Calculated properties

Within r2SCAN, BaCa(SeO4)2 in R-3 is found to have a ⟨V_Bader⟩(Ba) of 24.2 Å³, a ⟨V_Bader⟩(Ca) of 12.2 Å³, a ⟨V_Bader⟩(Se) of 8.2 Å³ and a ⟨V_Bader⟩(O) of 16.0 Å³. Ho2Nb3Ge4 in Pnma was studied in r2SCAN, where its ⟨V_Bader⟩(Ho) equals 16.0 Å³, its ⟨V_Bader⟩(Nb) equals 16.5 Å³ and its ⟨V_Bader⟩(Ge) equals 21.6 Å³. Within r2SCAN, BaNbF6 in C2/m is found to have a ⟨V_Bader⟩(Ba) of 23.5 Å³, a ⟨V_Bader⟩(Nb) of 10.6 Å³ and a ⟨V_Bader⟩(F) of 14.6 Å³. Pb2CeS4 in Pbam was studied in r²SCAN+rVV10, where its ⟨V_Bader⟩(Pb) equals 24.9 Å³, its ⟨V_Bader⟩(Ce) equals 18.6 Å³ and its ⟨V_Bader⟩(S) equals 29.3 Å³. Zr4InGaN2 in P-6m2 was studied in r2SCAN, where its ⟨V_Bader⟩(Zr) equals 14.5 Å³, its ⟨V_Bader⟩(In) equals 27.3 Å³, its ⟨V_Bader⟩(Ga) equals 23.7 Å³ and its ⟨V_Bader⟩(N) equals 12.6 Å³. Within r²SCAN+U, Ba2LaPuO6 in P21/c is found to have a ⟨V_Bader⟩(Ba) of 24.4 Å³, a ⟨V_Bader⟩(La) of 18.2 Å³, a ⟨V_Bader⟩(Pu) of 14.6 Å³ and a ⟨V_Bader⟩(O) of 15.4 Å³. BaBiSbO6 in P-31c was studied in r2SCAN, where its ⟨V_Bader⟩(Ba) equals 26.4 Å³, its ⟨V_Bader⟩(Bi) equals 12.9 Å³, its ⟨V_Bader⟩(Sb) equals 9.2 Å³ and its ⟨V_Bader⟩(O) equals 16.8 Å³. HfZr2IrAu2In3 in Amm2 was studied in r2SCAN, where its ⟨V_Bader⟩(Hf) equals 15.3 Å³, its ⟨V_Bader⟩(Zr) equals 15.4 Å³, its ⟨V_Bader⟩(Ir) equals 24.1 Å³, its ⟨V_Bader⟩(Au) equals 27.3 Å³ and its ⟨V_Bader⟩(In) equals 18.8 Å³. Within r2SCAN, SrPt2SnSb in P4/nmm is found to have a ⟨V_Bader⟩(Sr) of 19.0 Å³, a ⟨V_Bader⟩(Pt) of 26.2 Å³, a ⟨V_Bader⟩(Sn) of 21.3 Å³ and a ⟨V_Bader⟩(Sb) of 22.8 Å³. Within r2SCAN, La2Ni2Al in P4/mbm is found to have a ⟨V_Bader⟩(La) of 22.2 Å³, a ⟨V_Bader⟩(Ni) of 19.5 Å³ and a ⟨V_Bader⟩(Al) of 23.0 Å³. Within r²SCAN+U, Ba2CaCr2O6 in I4/mmm is found to have a ⟨V_Bader⟩(Ba) of 22.4 Å³, a ⟨V_Bader⟩(Ca) of 11.4 Å³, a ⟨V_Bader⟩(Cr) of 8.9 Å³ and a ⟨V_Bader⟩(O) of 13.5 Å³. MnNi2Ir in I-4m2 was studied in r2SCAN, where its ⟨V_Bader⟩(Mn) equals 9.6 Å³, its ⟨V_Bader⟩(Ni) equals 10.7 Å³ and its ⟨V_Bader⟩(Ir) equals 17.3 Å³. Zr3ON in R-3 was studied in r2SCAN, where its ⟨V_Bader⟩(Zr) equals 16.6 Å³, its ⟨V_Bader⟩(O) equals 10.7 Å³ and its ⟨V_Bader⟩(N) equals 11.8 Å³. BiNiSc2O6 in R3 was studied in r²SCAN+U, where its ⟨V_Bader⟩(Bi) equals 15.8 Å³, its ⟨V_Bader⟩(Ni) equals 9.6 Å³, its ⟨V_Bader⟩(Sc) equals 8.5 Å³ and its ⟨V_Bader⟩(O) equals 13.3 Å³. Within r2SCAN, Ca3Ir2Si4 in C2/m is found to have a ⟨V_Bader⟩(Ca) of 13.5 Å³, a ⟨V_Bader⟩(Ir) of 27.3 Å³ and a ⟨V_Bader⟩(Si) of 20.2 Å³. NiPtAl in I4mm was studied in r2SCAN, where its ⟨V_Bader⟩(Ni) equals 14.0 Å³, its ⟨V_Bader⟩(Pt) equals 19.8 Å³ and its ⟨V_Bader⟩(Al) equals 4.8 Å³. Within r²SCAN+rVV10, Li5I4Br in P3m1 is found to have a ⟨V_Bader⟩(Li) of 4.1 Å³, a ⟨V_Bader⟩(I) of 58.2 Å³ and a ⟨V_Bader⟩(Br) of 48.8 Å³. K3MoF8 in C2/c was studied in r²SCAN+U, where its ⟨V_Bader⟩(K) equals 19.5 Å³, its ⟨V_Bader⟩(Mo) equals 8.7 Å³ and its ⟨V_Bader⟩(F) equals 14.5 Å³. Within r2SCAN, Cs2Pb(NO3)2Cl2 in I4_1/amd is found to have a ⟨V_Bader⟩(Cs) of 37.6 Å³, a ⟨V_Bader⟩(Pb) of 22.0 Å³, a ⟨V_Bader⟩(N) of 5.4 Å³, a ⟨V_Bader⟩(Cl) of 32.6 Å³ and a ⟨V_Bader⟩(O) of 15.8 Å³. Pd8Al21 in I4_1/a was studied in r2SCAN, where its ⟨V_Bader⟩(Pd) equals 31.0 Å³ and its ⟨V_Bader⟩(Al) equals 9.6 Å³. Y3Cu4As4O2 in I4/mmm was studied in r2SCAN, where its ⟨V_Bader⟩(Y) equals 14.3 Å³, its ⟨V_Bader⟩(Cu) equals 13.3 Å³, its ⟨V_Bader⟩(As) equals 23.3 Å³ and its ⟨V_Bader⟩(O) equals 12.9 Å³. BaFeF5 in P2_1/c was studied in r²SCAN+U, where its ⟨V_Bader⟩(Ba) equals 23.6 Å³, its ⟨V_Bader⟩(Fe) equals 7.3 Å³ and its ⟨V_Bader⟩(F) equals 14.9 Å³. CaLaPdSn2 in C2/m was studied in r2SCAN, where its ⟨V_Bader⟩(Ca) equals 15.9 Å³, its ⟨V_Bader⟩(La) equals 24.1 Å³, its ⟨V_Bader⟩(Pd) equals 26.0 Å³ and its ⟨V_Bader⟩(Sn) equals 34.2 Å³. Pd2Se3S in C2/m was studied in r²SCAN+rVV10, where its ⟨V_Bader⟩(Pd) equals 15.4 Å³, its ⟨V_Bader⟩(Se) equals 21.6 Å³ and its ⟨V_Bader⟩(S) equals 20.1 Å³.